crystal  space group  case  functional  result
Fd-3m Gd2Sn2O7(110) with a Fm-3m Ag(111) overlayer  -  -  r²SCAN+rVV10  minimum atom–atom distance between film and substrate 2.28 Å; dipole potential step across the interface 0.292 eV
CrN2  P63/mmc, #194  -  r²SCAN  electron effective mass 1.60 m0
ordered Ba0.8Ca0.2S  R-3m, #166  -  r²SCAN+rVV10 shifted to the HSE06 gap  E_onset (direct absorption, α = 1/μm) 3.31 eV; calculated onset–gap separation (E_onset − E_gap) 0.29 eV; E_onset (direct absorption, α = 10/μm) 3.50 eV; direct optical absorption coefficient α at λ = 589 nm 0.00 per μm; ideal solar cell efficiency for a 0.5 μm thick absorber with direct absorption only 2.0 %
LaScCu2O2Te2  P4mm, #99  -  PBEsol  lowest zone-center optical phonon frequency (negative if imaginary) 42.60 cm⁻¹
Ga8As7N  F-43m, #216  T/K = 600  r²SCAN  50% thermal conductivity accumulation frequency 54 cm⁻¹; 90% thermal conductivity accumulation frequency 103 cm⁻¹
TaVO4  Cmmm, #65  -  r²SCAN+U  magnitude of the V spin magnetic moment with spin-orbit coupling 1.54 Bohr magnetons
CuAu(101)/Zr-terminated CaZrO3(010) interface  -  -  r²SCAN+rVV10  interfacial distance 2.10 Å
BaCo(PO4)2  C2/m, #12  neutral phosphorus vacancy, μ_P at the P-rich limit  r²SCAN+U  unrelaxed defect formation energy 15.55 eV; ΔM_net 1 Bohr magnetons
Sr2MnTiO6  Fm-3m  -  HSE06  largest magnitude of the magnetisation integrated over one Mn-centred atomic sphere 2.56 Bohr magnetons
Cu3AgO4  Cmmm, #65  -  r²SCAN  volume per atom 11.6 Å3/atom
TiMoGa  I4/mmm, #139  -  r²SCAN  C11 205 GPa; C12 187 GPa; C13 90.6 GPa; C33 321 GPa; C44 52.5 GPa; C66 151 GPa
PuGe3  Pm-3m  -  r²SCAN  max. atomic-sphere spin moment ms 4.86 Bohr magnetons
Ca3GaAs3  Pnma, #62  -  r²SCAN shifted to the HSE06 gap  refractive index along the a axis at 589 nm 3.49; index of refraction for b-polarized light (589 nm) 3.44; n (E ∥ c, λ = 589 nm) 3.61
Rh5Ga2P  Pbam, #55  -  r²SCAN  Ga-site Vzz 6.64 ×10²¹ V/m²; EFG asymmetry parameter η at the Ga site 0.12; Ga quadrupolar coupling constant CQ (absolute value) 27.5 MHz; position of the highest-frequency peak in the gallium NQR spectrum 13.8 MHz; P-site Vzz 4.66 ×10²¹ V/m²; EFG asymmetry parameter η at the P site 0.31
Mo2O3  R-3c, #167  -  HSE06  near-Fermi-level density of states (DOS, window half-width ≈ 0.2 eV) 0.105 states/eV per atom
Mg6RuO8  Fm-3m, #225  -  r²SCAN  bulk modulus 145 GPa